Ca4Zn2Al [No. 166], Si replacing Al, 1/4 substitution
functional: PET-OMAD-S (machine-learned potential)
substitution energy E_sub: -0.4 eV

Ru3PtAl4 [No. 47], Cd replacing Al (next to 6 Al and 8 Ru), 1/16 substitution
functional: r2SCAN+SOC
remark: doubtful: it includes the strain energy of another functional's geometry
substitution energy E_sub: 3.0 eV

SrAg5 [No. 216], Na replacing Sr, 1/4 substitution
functional: r2SCAN meta-GGA
remark: doubtful
substitution energy E_sub: 0.8 eV

pyrite-type ruthenium(IV) oxide, As replacing O, 1/16 substitution
functional: WC
remark: doubtful: it includes the strain energy of another functional's geometry
substitution energy E_sub: 4.9 eV

Ga7P5Sb2 [No. 8], Sn replacing Ga (site 3 of 7), 1/21 substitution
functional: vdW-DF3-opt2
remark: doubtful: it includes the strain energy of another functional's geometry
substitution energy E_sub: 1.2 eV

β-cobalt(II) sulfate, N replacing O (3-fold site), 1/32 substitution
functional: r2SCAN+rVV10
remark: not the ground state
substitution energy E_sub: 4.0 eV

Mn3Co [No. 194], Mo replacing Mn, 1/18 substitution
functional: mBEEF
remark: doubtful: it includes the strain energy of another functional's geometry
substitution energy E_sub: 0.1 eV

Nb2Ni9Cu [No. 123], W replacing Nb, 1/8 substitution
functional: PET-MAD-S 1.6 (machine-learned potential)
substitution energy E_sub: 1.0 eV